DFT results

## cubic Laves phase TiCr2, +2.25% shear strain between [001] and [110]
DFT (r2SCAN) results
mean density of states in a window of roughly ±0.2 eV centred on EF: 0.484 states/eV per atom
E_strain: 1.842 meV/atom
tangential stress: 1.947 GPa

## La2Cu7Ga3 [P2/m]
DFT (r2SCAN) results
hyperbolic spectral bandwidth Δ(ħω): 0.00 eV
mean ε2 over 800–2500 nm (interband only, no Drude term): 42

## CeMgPd5P2 [P4/mmm]
DFT (r2SCAN) results
cell volume per atom: 16.2 Å³ per atom

## Fr(O2)4 [Immm]
DFT (r2SCAN) results
zz component of the Fr electric-field-gradient tensor in its principal axis system: 11.3 ×10²¹ V/m²
EFG asymmetry parameter η at the Fr site: 0.45

## Co2AlS4 [Fd-3m], double counting: fixed, bands: pbesol, kelvin: 600
PBEsol+DMFT at 600 K with a fixed double counting results
smaller of the magnetic-ion shares of the valence and conduction band edge states in DMFT, taken as 0 when no gap exists or a wide band sets it: 0.00 %

## SrPtZn [Pnma]
DFT (r2SCAN) results
DOS(EF) (with SOC): 0.31 per eV per atom

## Ca2Ir3PdGe4 [P-4m2]
DFT (r2SCAN) results
modulus of the palladium nuclear quadrupole coupling e²Qq/h: 98.4 MHz
highest pure quadrupole resonance frequency of palladium: 29.5 MHz

## Na4ReN3 [Cc]
the RPA on the bulk modulus (on PBEsol's orbitals) results
RPA bulk modulus: 44.1 GPa

## Rb2Tl2CdF6 [C2/m]
DFT (r2SCAN) results
zz component of the Rb electric-field-gradient tensor in its principal axis system: -4.52 ×10²¹ V/m²
EFG asymmetry parameter η at the Rb site: 0.77
modulus of the rubidium nuclear quadrupole coupling e²Qq/h: 14.6 MHz
highest pure quadrupole resonance frequency of rubidium: 7.99 MHz
zz component of the Tl electric-field-gradient tensor in its principal axis system: 9.70 ×10²¹ V/m²
EFG asymmetry parameter η at the Tl site: 0.58

## Sr2FeAsO6 [Fm-3m]
r²SCAN+U results
strontium phonon band centre: 141 cm^-1
iron phonon band centre: 247 cm^-1
arsenic phonon band centre: 306 cm^-1
oxygen phonon band centre: 407 cm^-1

## Fe3Al2Ge(11-20) slab [P-3m1]
DFT (r2SCAN) results
specific surface energy: 1.48 J/m^2

## CaZnGa4 [Cmcm]
DFT (r2SCAN) results
imaginary dielectric function ε2 (interband only) at 0.5 eV: 142
imaginary dielectric function ε2 (interband only) at 0.75 eV: 105
imaginary dielectric function ε2 (interband only) at 1 eV: 70
imaginary dielectric function ε2 (interband only) at 1.25 eV: 44
imaginary dielectric function ε2 (interband only) at 1.5 eV: 36
imaginary dielectric function ε2 (interband only) at 2 eV: 26

## SrHfSnS5 [C2/m]
DFT (r2SCAN) results
cell volume per atom: 26.3 Å³ per atom

## Cr2AlB [P6_3/mmc], +0.8% uniaxial strain along [11-20]
DFT-PBEsol results
cell volume per atom: 11.2 Å³ per atom

## CsTl3Se2 [C2/m]
hybrid DFT (HSE06) results
calculated VBM–CBM gap: 1.02 eV

## ZrS2Br2 [C2/m], +2% biaxial strain in the (001) plane
HSE06+D3 results
longest S–X distance (X = first-shell neighbor): 2.038 Å
out-of-plane strain normal to (001): -0.871 %

## V2O3(OH)2 [C2/m]
r²SCAN+U+rVV10 results
B/G: 2.43
longitudinal wave velocity: 6.13 km/s
transverse elastic wave velocity vt: 3.16 km/s
mean acoustic wave velocity: 3.54 km/s
ΘD: 498 K
minimum lattice thermal conductivity: 1.5 W/(m K)

## chalcopyrite ZGP [I-42d]
r²SCAN+D3(BJ) results
lowest zone-center optical phonon frequency (negative if imaginary): 100.6 cm^-1
average ε∞: 10.48
polarization-averaged long-wavelength refractive index: 3.237
experiment: electronic permittivity 10.07 (chalcopyrite), refractive index 3.09 (chalcopyrite)

## silver indium molybdate (AgInMo2O8) [P-3m1]
GW (G0W0@r²SCAN) results
calculated VBM–CBM gap: 5.65 eV
experiment: AgInMo2O8 (phase not stated): optical gap 2.25 eV (powder, nanostructure, hydrothermal nanosheets, UV-vis diffuse reflectance)

## Ba4AgIn(101) slab [P4/mmm], 15.9 Å film
DFT-PBEsol results
specific surface energy: 0.52 J/m^2

## AcBiAs2 [Pm]
r²SCAN+rVV10 results
cell volume per atom: 31.5 Å³ per atom

## Ca2PdZn2 [C2/c]
DFT (r2SCAN) results
R at λ = 450 nm: 55 %
R at λ = 550 nm: 67 %
R at λ = 633 nm: 72 %
R at λ = 650 nm: 73 %

## ullmannite-type IrSbS, electrons
r²SCAN + SOC results
maximum PF/τ at 300 K: 25 ×10¹⁰ W/(m K² s)
maximum PF/τ at 600 K: 60 ×10¹⁰ W/(m K² s)
maximum PF/τ at 900 K: 80 ×10¹⁰ W/(m K² s)

## WSI [F-43m]
DFT (r2SCAN) results
cell volume per atom: 23.7 Å³ per atom